Calculated properties

We ran r²SCAN on MoPd3 (R-3m) and found that its unit cell volume (hexagonal axes) is 179.9 Å³ and its number of atoms in the cell is 12.
We ran GGA-PBE on NiAs (Cmc2$_1$, orthorhombic) and found that its volume of the unit cell is 348.5 Å³ and its number of formula units Z is 12.
We ran r²SCAN+rVV10 on LaMo6Se8 (R-3) and found that its conventional cell volume (hexagonal axes, 45 atoms) is 941.0 Å³.
We ran r²SCAN on hcp Cu (P63/mmc) and found that its unit cell volume is 23.17 Å³ and its number of atoms in the cell is 2.
We ran PET-OMAD-S (machine-learned potential) on L12 Pt$_3$In (Pm$\bar{3}$m, cubic) and found that its cell volume V (4 atoms) is 63.59 Å³.
We ran r²SCAN+rVV10 on W$_3$O$_6$(P$_2$O$_7$) (Pnma, orthorhombic) and found that its unit-cell volume is 978.5 Å³ and its number of formula units Z is 4.
We ran MACE-MPA-0+D3(BJ) (machine-learned potential) on Cu$_2$CdSiTe$_2$S$_2$ (Fmm2, orthorhombic) and found that its unit-cell volume is 736.1 Å³, its number of atoms in the cell is 32 and its volume per atom is 23.00 Å³.
When WS$_3$ (P6/mmm, hexagonal) is calculated with GFN1-xTB (tight binding), the unit-cell volume (12 atoms) is 331.6 Å³.